Crystal & Space group & Case & expt. & Functional & Remark & Result \\
\hline
BeAlSiP$_3$ & Cc & - & - & DFT (r2SCAN) & - & formation energy -0.52 eV/atom \\
Rb$_{12}$O$_5$F$_2$ & C2/m & - & - & r2SCAN + spin-orbit coupling & - & VB spin splitting 0.00 meV; spin-splitting coefficient α$_{VB}$ 0.00 eV Å; conduction band spin-splitting energy 0.00 meV; spin-splitting coefficient α for conduction electrons 0.00 eV Å \\
Ca$_7$MgMn$_{15}$BeP$_{16}$ & P1 & carriers: electrons & - & HSE06 with spin-orbit coupling where it matters, over all directions & without spin-orbit coupling & effective mass of electrons 0.75 m_e \\
KEr$_2$Cu$_3$Se$_5$ & Cmcm & - & - & DFT (r2SCAN) & - & n-type DOS effective mass 0.60 m_e; conduction band effective density of states N$_c$ at 300 K 1.2e+19 cm^-3; energy offset of the second conduction band from the first 0.03 eV; valence-band hole effective mass 0.64 m_e; density of states effective mass of holes 0.90 m_e; effective density of states for holes at T = 300 K 2.1e+19 cm^-3 \\
SrBiBS$_4$ & C2/m & - & - & DFT (PBEsol) & - & volume per atom 22.2 Å3/atom \\
Ba$_2$Sn$_3$O$_8$ & C2/m & - & - & DFT (r2SCAN) & - & ε$_s$ 9.9 \\
CaScAuSe$_3$ & P2$_1$/m & - & - & hybrid DFT (HSE06) & - & computed minimum direct band gap 0.190 eV \\
tetragonal spinel iron(II) chromite & - & - & - & r2SCAN+U shifted to the HSE06 gap & - & computed absorption onset relative to the band gap 0.01 eV; direct absorption onset at α = 10 μm⁻¹ 3.27 eV; coefficient of direct absorption for 589 nm light 0.00 per μm; ideal PCE at 0.5 μm absorber thickness (direct transitions only) 8.0 % \\
Y$_3$Ag$_4$SnS$_8$ & R$\bar{3}$m & - & - & DFT (r2SCAN) & - & real part of the dielectric constant at a wavelength of 633 nm 8.7; optical dielectric constant (imaginary part, 633 nm) 3.7 \\
SnMo2O7 & P2/c & - & - & r2SCAN+rVV10 & - & magnetic moment per atom 0.00 μ_B/atom \\
Y$_2$PdAl & P4/mmm & - & - & DFT (r2SCAN) & - & unscreened free-electron (Drude) plasma energy 3.65 eV; lowest of the three principal unscreened plasma energies 3.26 eV; energy of the lowest plasmon mode 12.74 eV; plasmonic FOM (−Re ε/Im ε) at 633 nm 0.20; percentage of solar radiation absorbed by an opaque slab 43 %; T$_{vis}$ of a 10 nm film 29 % \\
ScTiNi$_2$ & P4/mmm & - & - & DFT (r2SCAN) & - & magnetic moment per atom 0.00 μ_B/atom \\
film of trigonal Sc$_2$C(0001) on rhombohedral Bi$_2$Te$_3$(0001) & - & - & - & r2SCAN+rVV10 & - & smallest cross-interface atomic separation 2.77 Å; interface dipole potential step ΔV 0.0201 eV \\
La6Au2NS & P21/c & - & - & r2SCAN+rVV10 & - & Fermi-level density of states g(E$_F$) in the presence of SOC 0.78 per eV per atom \\
(110) BiZnAlS$_4$ surface & P4/nnc & - & - & r2SCAN+rVV10 & - & surface energy 0.45 J/m2 \\
Sc$_2$Mg$_3$Pt$_4$ & C2/m & - & - & DFT (r2SCAN) & - & minimum Mg–Mg interatomic distance 2.72 Å; shortest Mg–Pt distance 2.74 Å; shortest Sc–Pt distance 2.74 Å \\
KAuS5 & Ibam & As on S's site, site 16k at 0.21 0.18 0.11, in the growth that favours it most & - & r2SCAN with HSE06 band edges & - & formation energy ΔE$_f$ with the Fermi level at the center of the bandgap 1.17 eV \\
HfV$_3$Ru$_4$ & P4/mmm & - & - & DFT (PBEsol) & - & second-order elastic constant C$_{13}$ 205.9 GPa; second-order elastic constant C$_{33}$ 286.8 GPa; second-order elastic constant C$_{44}$ 89.00 GPa; maximum local spin moment 1.023 Bohr magnetons; ν$_H$ 0.354; longitudinal sound velocity v$_l$ (polycrystalline) 5.651 km s⁻¹ \\
B2 TiOs & Pm$\bar{3}$m & - & - & DFT (r2SCAN) & - & interband contribution to ε$_2$ at 0.5 eV 3.5; interband contribution to ε$_2$ at 0.75 eV 0.91; interband contribution to ε$_2$ at 1 eV 4.0; interband contribution to ε$_2$ at 1.25 eV 8.3; interband contribution to ε$_2$ at 1.5 eV 14; interband contribution to ε$_2$ at 2 eV 28 \\
Li$_3$PuTi$_2$Se$_6$ & C2/m & - & - & DFT (r2SCAN) & - & electric field gradient V$_{zz}$ at Ti 5.09 ×10²¹ V/m²; quadrupole asymmetry parameter for titanium 0.04; Ti quadrupolar coupling constant C$_Q$ (absolute value) 30.4 MHz; maximum titanium nuclear quadrupole resonance (NQR) frequency 6.52 MHz \\
Ruddlesden–Popper Sr$_3$Ti$_2$O$_7$ & - & Sb$_\text{Ti}$ defect, 1/8 substitution & - & DFT (PBEsol) & - & substitution energy E$_{sub}$ 6.28 eV \\
Bi2MgMnSe4Br2 & C2/m & - & - & r2SCAN+rVV10 & - & VB1–VB2 splitting in the spin channel of the VBM 0.16 eV \\
tungsten diselenide (WSe$_2$) & C2/m & - & - & r2SCAN+rVV10 & - & interband contribution to ε$_2$ at 3 eV 8.0; interband contribution to ε$_2$ at 5 eV 12 \\
SrGa2 & Imma & - & - & DFT (r2SCAN) & - & real part of the dielectric constant at a wavelength of 633 nm 10; optical dielectric constant (imaginary part, 633 nm) 26 \\
BaSn$_2$O$_3$ & C2/c & p-type transport & - & r2SCAN + spin-orbit coupling & - & S (900 K, doping 1e+18 cm⁻³) 667 μV K⁻¹; S (900 K, doping 1e+19 cm⁻³) 473 μV K⁻¹; S (900 K, doping 1e+20 cm⁻³) 277 μV K⁻¹; S (900 K, doping 1e+21 cm⁻³) 100 μV K⁻¹ \\
rock-salt PbTe & Fm-3m & - & C44 13.2 GPa (single crystal) & vdW-DF2 & - & second-order elastic constant C$_{33}$ 84.0 GPa; second-order elastic constant C$_{44}$ 12.7 GPa; second-order elastic constant C$_{66}$ 12.7 GPa \\
Ba$_3$SrIr$_2$O$_9$ & C2/c & 193Ir Mössbauer effect & - & DFT (r2SCAN) & - & Ir Mössbauer isomer shift with respect to iridium metal 0.13 mm/s \\
beta-gallium(III) oxide & C2/m & Ge$_\text{Ga}$-H$_\text{i}$ pair & - & hybrid DFT (HSE06) & - & net magnetic moment of the defect with charge +2 0 Bohr magnetons; net magnetic moment of the defect with charge 0 0 Bohr magnetons \\
AgMgBr$_4$ & P$\bar{1}$ & - & - & hybrid DFT (HSE06) & - & maximum magnitude of the atomic-sphere moment μ(Ag) 0.31 Bohr magnetons; maximum magnitude of the atomic-sphere moment μ(Br) 0.13 Bohr magnetons \\
Nb$_2$P & Pnma & - & - & DFT (r2SCAN) & - & (ρλ)_max (worst transport axis) 15.7 ×10⁻¹⁶ Ω m² \\
a-Na$_2$Si$_2$O$_5$ & - & Ti$_\text{Si}$ defect, mean across sites & - & hybrid DFT (HSE06) & this method failed its lab check; a learned potential made the glass; HSE06 spreads holes too much in silica & ε(0/1−) − E$_v$ 4.53 eV; E$_c$ − ε(0/1−) 0.69 eV \\
Na$_3$Y$_3$MoO$_8$ & C2/m & - & - & r2SCAN+U & - & formation energy -2.89 eV/atom \\